[HSE06 with spin–orbit coupling] protactinium oxytribromide in C2/m, free holes: thermopower at 900 K for a doping level of 1e+18 cm⁻³ = 756 uV/K, thermopower at 900 K for a doping level of 1e+19 cm⁻³ = 558 uV/K, thermopower at 900 K for a doping level of 1e+20 cm⁻³ = 360 uV/K, thermopower at 900 K for a doping level of 1e+21 cm⁻³ = 171 uV/K